Computed values

Q: What does LDA give for tetragonal Ga2PN (P-4m2, no. 115)?
A: The enthalpy of mixing ΔH_mix from the F-43m end members GaP and GaN is 233.5 meV atom⁻¹.